We ran DFT-r2SCAN on BaPd4In2 (I4/mcm) and found that its width of hyperbolic range is 0.00 eV and its mean interband ε2 from 800 to 2500 nm is 27.
We ran DFT-r2SCAN on Mg3Cu2 (P4/mbm) and found that its width of hyperbolic range is 0.00 eV and its mean interband ε2 from 800 to 2500 nm is 67.
We ran DFT-r2SCAN on Ca2IrInC (P4/mmm) and found that its width of hyperbolic range is 0.00 eV and its mean interband ε2 from 800 to 2500 nm is 29.
We ran DFT-r2SCAN on MgCu5In7 (Imm2) and found that its width of hyperbolic range is 0.00 eV and its mean interband ε2 from 800 to 2500 nm is 89.
We ran DFT-r2SCAN on Sc6CuIn2 (P-62m) and found that its width of hyperbolic range is 0.00 eV and its mean interband ε2 from 800 to 2500 nm is 23.
We ran DFT-r2SCAN on BaMgAg2In2 (P-3m1) and found that its width of hyperbolic range is 0.62 eV and its mean interband ε2 from 800 to 2500 nm is 23.
When Fe3Rh4 (I4/mmm) is calculated with DFT-r2SCAN, the width of hyperbolic range is 0.00 eV and the mean interband ε2 from 800 to 2500 nm is 45.
We ran DFT-r2SCAN on Mg6In2Ga (C2/m) and found that its width of hyperbolic range is 0.00 eV and its mean interband ε2 from 800 to 2500 nm is 81.
When Nb14WPd (Cmmm) is calculated with DFT-r2SCAN, the width of hyperbolic range is 0.00 eV and the mean interband ε2 from 800 to 2500 nm is 56.
When Ca2Rh4GaAs3 (P-4m2) is calculated with DFT-r2SCAN, the width of hyperbolic range is 0.00 eV and the mean interband ε2 from 800 to 2500 nm is 40.
We ran DFT-r2SCAN on YAg3 (I4/mmm) and found that its width of hyperbolic range is 0.00 eV and its mean interband ε2 from 800 to 2500 nm is 31.
We ran DFT-r2SCAN on SrPtGe (P-6m2) and found that its width of hyperbolic range is 1.01 eV and its mean interband ε2 from 800 to 2500 nm is 9.9.
We ran DFT-r2SCAN on SrCa5Cd4 (P4/mmm) and found that its width of hyperbolic range is 0.00 eV and its mean interband ε2 from 800 to 2500 nm is 15.
We ran DFT-r2SCAN on Rh5PdIn6 (Cmmm) and found that its width of hyperbolic range is 0.00 eV and its mean interband ε2 from 800 to 2500 nm is 19.
When Ba2Pd2Zn3 (C2/m) is calculated with DFT-r2SCAN, the width of hyperbolic range is 0.00 eV and the mean interband ε2 from 800 to 2500 nm is 35.
When MgNiP (P-62m) is calculated with DFT-r2SCAN, the width of hyperbolic range is 0.00 eV and the mean interband ε2 from 800 to 2500 nm is 14.
We ran DFT-r2SCAN on Mg4TiNb3N8 (R-3m) and found that its width of hyperbolic range is 0.56 eV and its mean interband ε2 from 800 to 2500 nm is 0.93.
We ran DFT-r2SCAN on Y3RhPt2Zn2In (Amm2) and found that its width of hyperbolic range is 0.00 eV and its mean interband ε2 from 800 to 2500 nm is 39.
We ran DFT-r2SCAN on Ba2Ag5In5 (Pmmm) and found that its width of hyperbolic range is 0.00 eV and its mean interband ε2 from 800 to 2500 nm is 41.
We ran DFT-r2SCAN on Mg4Pd2In3 (C2/m) and found that its width of hyperbolic range is 0.00 eV and its mean interband ε2 from 800 to 2500 nm is 45.
We ran r2SCAN+rVV10 on Ba2TeSe3 (Immm) and found that its width of hyperbolic range is 1.94 eV and its mean interband ε2 from 800 to 2500 nm is 0.33.
When Ca2Mg2Al15 (R-3m) is calculated with DFT-r2SCAN, the width of hyperbolic range is 0.00 eV and the mean interband ε2 from 800 to 2500 nm is 78.
We ran DFT-r2SCAN on SrScPt2 (P4/mmm) and found that its width of hyperbolic range is 0.00 eV and its mean interband ε2 from 800 to 2500 nm is 21.
We ran DFT-r2SCAN on Y2Ag3 (I4/mmm) and found that its width of hyperbolic range is 0.00 eV and its mean interband ε2 from 800 to 2500 nm is 25.